Calculated properties

[r2SCAN meta-GGA] Sr2RhAg (P4/mmm): nearest-neighbour bond length d(Sr–Rh) = 3.13 Å, nearest-neighbour bond length d(Sr–Ag) = 3.37 Å
[r2SCAN meta-GGA] barium thiocyanate (001) (C2/c, no. 15), N termination above C, from the bulk band edges: surface IP = 7.0 eV
[r2SCAN meta-GGA] CsGa3(SeO3)2F6 (P6_3mc, no. 186), at 300 kelvin: κL = 2.4 W m⁻¹ K⁻¹, phonon thermal conductivity of the isotopically pure crystal = 2.4 W m⁻¹ K⁻¹, phonon thermal conductivity for a grain size of 100 nm = 1.8 W m⁻¹ K⁻¹, phonon thermal diffusivity = 1.1 mm²/s, CV/V = 2.20 MJ/(m³ K), heat-capacity-weighted mean anharmonic linewidth relative to frequency (%) = 2.3
[r2SCAN meta-GGA] AuAsO2 (P2_1/m, no. 11), (001) biaxial strain, ε∥ = +1.6%, ε⊥ = 0 (remark: doubtful: this method may have relaxed the cell to another structure than the given one): lowest zone-center optical phonon frequency (negative if imaginary) = 65.29 cm-1, mean clamped-ion dielectric constant = 5.936
[r2SCAN meta-GGA] RbInW2O8 (P-3m1) (remark: has imaginary modes): minimum phonon frequency (negative if imaginary) = -22 cm-1, frequency of the highest phonon mode = 1018 cm-1
[PBEsol+DMFT] Co3NiSiGe (Pmn2_1, no. 31), neutral V_Si defect, supercell size: 24 atoms: largest lasting magnetic moment of any d shell in the paramagnetic regime = 0.664 μB, highest instantaneous on-site magnetic moment of the d electrons = 1.545 μB
[r2SCAN with spin–orbit coupling] LiTbGe (P-62m, no. 189), electrons as charge carriers (remark: The undoped crystal's own electrons and holes change the coefficient by 10 μV/K or more up to 10¹⁹ per cm³ at 300 K, up to 10²⁰ at 600 K and up to 10²⁰ at 900 K, and the second set's often at heavier doping and lower temperature too. Those values hang on the overlap, and on giving electrons and holes the same relaxation time. r2SCAN can close a real gap. In the DFT code and without spin-orbit coupling, HSE06 gives these bands no gap): absolute Seebeck coefficient S(T = 300 K) at doping level N = 1e+18 cm⁻³ = -46 μV/K, absolute Seebeck coefficient S(T = 300 K) at doping level N = 1e+19 cm⁻³ = -51 μV/K, absolute Seebeck coefficient S(T = 300 K) at doping level N = 1e+20 cm⁻³ = -52 μV/K, absolute Seebeck coefficient S(T = 300 K) at doping level N = 1e+21 cm⁻³ = -11 μV/K
[PBEsol+DMFT at 600 K, paramagnetic] MgNiO(BO3) (P21/c): largest equal-time local moment along one axis in DMFT = 1.36 μB, largest screened local moment along one axis from paramagnetic DMFT = 1.01 μB, DMFT band gap in the paramagnetic phase = 0.4 eV
[r2SCAN with HSE06 band edges] Ga3AlO6 (P-1, no. 2), V_O defect, 2i site at (0.23, 0.33, 0.39) (remark: further charges may be stable): ZPL for capture of a valence-band hole (initial charge state 0) = 2.57 eV, lattice relaxation energy for hole capture by the 0 charge state = 1.38 eV, ⟨ħω⟩ (h⁺ capture, initial q = 0) = 46 meV, lower-bound estimate of the Huang–Rhys parameter S for hole trapping in charge state 0 = 30.4, classical barrier height Eb for nonradiative h⁺ capture at q = 0 = 0.25 eV, Eem (radiative h⁺ capture, initial charge 0) = 1.18 eV
[r2SCAN+rVV10] I4/m Zr5Te4(110) on F-43m AlAs(110): closest atomic contact across the interface = 2.75 Å, interface dipole = -0.97 eV
[r2SCAN meta-GGA] LaNiGe3 (Cmmm, no. 65): mean Bader effective charge QB of La = 1.47 e, mean Bader effective charge QB of Ni = -0.42 e, mean Bader effective charge QB of Ge = -0.35 e
[r2SCAN+rVV10] RbRaAsS4 (P2_1/m, no. 11): mean Bader effective charge QB of Rb = 0.85 e, mean Bader effective charge QB of Ra = 1.55 e, mean Bader effective charge QB of As = 1.18 e, mean Bader effective charge QB of S = -0.89 e
[r2SCAN meta-GGA] lanthanum(III) molybdate (P-42_1m, no. 113) (remark: signs depend on the cell's orientation): e14 = 0.12 C m⁻², e36 = 0.00 C m⁻²
[HSE06 hybrid DFT] CaRhF6 (R-3, no. 148): calculated band gap = 2.2 eV
[r2SCAN meta-GGA] Pt8In2As (P4/mmm), In 3d core level, reference: indium, in space group 139: core-electron binding energy (CEBE) measured from the Fermi level = 443.70 eV, ΔBE = -0.20 eV, initial-state CLS = -0.53 eV, relaxation contribution to the binding energy shift = 0.33 eV
[r2SCAN meta-GGA] Sc2NiIrAl4 (Amm2, no. 38): imaginary part of the interband dielectric function at 0.5 eV = 53, imaginary part of the interband dielectric function at 0.75 eV = 31, imaginary part of the interband dielectric function at 1 eV = 30, imaginary part of the interband dielectric function at 1.25 eV = 27, imaginary part of the interband dielectric function at 1.5 eV = 26, imaginary part of the interband dielectric function at 2 eV = 17